Simulation summary

| formula | space group | method | result |
|---|---|---|---|
| NbVSSe₃ | P3m1 | PBEsol+DMFT | electronic heat capacity coefficient γ 14.856 mJ/(mol K²) |
| TlNdTe₂ | R3̄m | r²SCAN+rVV10 | isochoric heat capacity (50 K) 64.4 J/(mol K); isochoric heat capacity (100 K) 88.0 J/(mol K); isochoric heat capacity (200 K) 96.4 J/(mol K); isochoric heat capacity (298 K) 98.4 J/(mol K); isochoric heat capacity (600 K) 99.6 J/(mol K); isochoric heat capacity (1000 K) 99.6 J/(mol K) |